compound  space group  functional  result
RbK2OI  P4/mmm, tetragonal  hybrid DFT (HSE06)  calculated minimum vertical gap between the valence and conduction bands 2.02 eV; calculated band gap with SOC 2.02 eV; calculated direct band gap with SOC 2.02 eV
C28H26N4O6  P-1, triclinic  hybrid DFT (HSE06)  calculated minimum vertical gap between the valence and conduction bands 3.74 eV; calculated band gap with SOC 3.31 eV